Simulation summary

According to PBE, Li4In3I13 (No. 215) has a theoretical density of 1.93 g cm⁻³, an E_hull (compound itself excluded from the hull) of 46 meV atom⁻¹ and a cohesive energy (E_coh) of 2.30 eV/atom. At the r2SCAN+U level, LiMoF4 (No. 14) shows a theoretical density of 4.12 g cm⁻³. According to LDA, YGaN2 (P-4m2) (-1% biaxial strain in the (001) plane) has a directionally averaged hole effective mass (harmonic mean) of 1.340 mₑ. At the MACE-MPA-0 (machine-learned potential) level, Ru3Rh (No. 221) shows a polycrystalline shear modulus in the Voigt-Reuss-Hill approximation of 204.2 GPa, a modulus of elasticity (Hill average) of 508.0 GPa, a Γ-point frequency of the computational cell's topmost phonon branch of 156.9 cm-1, a mixing energy relative to Rh and Ru in the Fm-3m structure of 4.325 meV atom⁻¹, a VRH Poisson's ratio of 0.244 and a polycrystalline longitudinal sound velocity of 7.088 km/s.